Task: estimate the r2SCAN meta-GGA result for monoclinic lead hexaselenohypodiphosphate in P21/c.
Answer: conventional cell volume (20 atoms) 536.2 Å³

Task: estimate the r²SCAN+rVV10 result for CoAu2Mo2Te5 in P-1.
Answer: conventional cell volume 977.2 Å³ and number of formula units Z 4

Q: What does r2SCAN meta-GGA give for tetragonal In3P2As in P-4m2?
A: The conventional cell volume is 319.7 Å³ and the number of formula units Z is 2.

Task: estimate the r2SCAN meta-GGA result for Cd3HgS4 in P3m1.
Answer: conventional cell volume 205.2 Å³, number of formula units Z 1 and volume per atom 25.65 Å³

Q: What does GGA-PBEsol give for orthorhombic RhCo3Mg4Si2 in Amm2?
A: The conventional cell volume is 288.4 Å³ and the number of formula units Z is 2.

Task: estimate the HSE06 hybrid DFT result for rhombohedral Al6Ge5 in R-3c.
Answer: conventional cell volume (hexagonal axes, 66 atoms) 1327 Å³

Q: What does MACE-MPA-0 (machine-learned potential) give for orthorhombic NiPtFePd in Pmmm?
A: The conventional cell volume is 54.81 Å³ and the number of atoms in the cell is 4.

Q: What does PET-OMAD-S (machine-learned potential) give for rhombohedral silver indium selenide in R-3m?
A: The conventional cell volume (hexagonal axes) is 260.0 Å³, the number of formula units Z is 3 and the volume per atom is 21.66 Å³.

Task: estimate the WC result for monoclinic BaNaBO3 in C2/m.
Answer: conventional cell volume (Z = 4) 320.7 Å³

Q: What does GGA-PBEsol give for tetragonal manganese distannide in I4/mcm?
A: The conventional cell volume (12 atoms) is 225.1 Å³ and the volume per atom is 18.76 Å³.

Task: estimate the MACE-MPA-0 (machine-learned potential) result for Ti2SnMoS8 in C2/m.
Answer: conventional cell volume (Z = 2) 501.2 Å³

Task: estimate the PET-MAD-S 1.6+D3(BJ) (machine-learned potential) result for trigonal calcium nitride hydride in P-3m1.
Answer: conventional cell volume 63.40 Å³ and number of formula units Z 1

Task: estimate the GGA-PBEsol result for monoclinic AuAg2RbS2 in C2/c.
Answer: conventional cell volume (Z = 4) 658.6 Å³ and volume per atom 27.44 Å³

Task: estimate the PET-MAD-S 1.6+D3(BJ) (machine-learned potential) result for monoclinic Sb4TeSe5 in Cm.
Answer: conventional cell volume 561.6 Å³ and number of formula units Z 2

Q: What does r²SCAN+U give for Li2CoO2 in I41/acd?
A: The conventional cell volume (Z = 32) is 1558 Å³.

Q: What does PET-OMat-S (machine-learned potential) give for tetragonal WCu3As2 in P-4m2?
A: The conventional cell volume (6 atoms) is 90.06 Å³.

Task: estimate the r2SCAN meta-GGA result for hexagonal tin dioxide in P6322.
Answer: conventional cell volume (12 atoms) 290.1 Å³

Task: estimate the r2SCAN meta-GGA result for Si4Ge3C in P-43m.
Answer: conventional cell volume 144.1 Å³ and number of formula units Z 1

Task: estimate the PET-OMat-S (machine-learned potential) result for orthorhombic MoPAs in Cmc21.
Answer: conventional cell volume 190.7 Å³ and number of formula units Z 4

Q: What does r2SCAN meta-GGA give for orthorhombic AlY in Cmcm?
A: The conventional cell volume is 198.6 Å³ and the number of formula units Z is 4.

Task: estimate the PBE0 result for Ruddlesden-Popper Ti2Ca3O7.
Answer: conventional cell volume 568.3 Å³ and number of atoms in the cell 48

Q: What does r2SCAN meta-GGA give for orthorhombic SnAlCu6 in Pmm2?
A: The conventional cell volume (8 atoms) is 104.5 Å³.

Task: estimate the GGA-PBEsol result for tetragonal ordered Sn0.5Ge0.25Si0.25 in P-4m2.
Answer: conventional cell volume (4 atoms) 110.9 Å³

Task: estimate the HSE06 hybrid DFT result for orthorhombic In3Pt5 in Pbam.
Answer: conventional cell volume 269.3 Å³ and number of atoms in the cell 16